MACE-MPA-0 (machine-learned potential) run on Pb₇Si₄Sn₅ [P3m1] finished: unit cell volume = 540.4 Å³, number of formula units Z = 1
r2SCAN run on SrPrCrO4 [I4mm] finished: unit cell volume = 183.1 Å³, number of formula units Z = 2, volume per atom = 13.08 Å³
r2SCAN run on Ca7V3N9 [P21/m] finished: unit cell volume = 536.9 Å³, number of formula units Z = 2
PET-OMat-S (machine-learned potential) run on SrMg2Bi2 [P-3m1] finished: cell volume = 164.4 Å³, number of atoms in the cell = 5, volume per atom = 32.89 Å³
HSE06+D3 run on MoNb₂O₇ [C2/c] finished: unit cell volume (40 atoms) = 460.4 Å³
r2SCAN run on delta-aluminum hydroxide finished: conventional cell volume (Z = 4) = 187.3 Å³
GFN1-xTB (tight binding) run on CdPb₃Se₄ [I4/mmm] finished: unit cell volume = 412.7 Å³, number of formula units Z = 2
HSE06 run on AsK₅LiSb [R3m] finished: cell volume (hexagonal axes) = 850.5 Å³, number of formula units Z = 3